{"compound": "α-BeH2", "method": "AM05", "conventional cell volume [Å³]": 272.5, "number of atoms in the cell": 36}
{"compound": "W3Ni2Al4", "space_group": "C222", "method": "PBE", "conventional cell volume [Å³]": 259.3, "number of formula units Z": 2, "volume per atom [Å³]": 14.40}
{"compound": "Sc5SbP4", "space_group": "Immm", "method": "HSE06", "conventional cell volume (20 atoms) [Å³]": 399.1}
{"compound": "Cd2CuInSe4", "space_group": "Cm", "method": "r2SCAN+rVV10", "conventional cell volume (Z = 2) [Å³]": 419.8, "volume per atom [Å³]": 26.24}
{"compound": "zinc-blende AlAs", "space_group": "F-43m", "method": "PBEsol", "conventional cell volume (8 atoms) [Å³]": 183.4}
{"compound": "KNbO3", "space_group": "Pm-3m", "method": "MACE-MPA-0 (machine-learned potential)", "conventional cell volume (Z = 1) [Å³]": 66.77}
{"compound": "InPO4", "space_group": "I41/amd", "method": "r2SCAN", "conventional cell volume (Z = 4) [Å³]": 264.0}
{"compound": "SnSi3", "space_group": "C2", "method": "GFN1-xTB (tight binding)", "conventional cell volume (16 atoms) [Å³]": 327.3}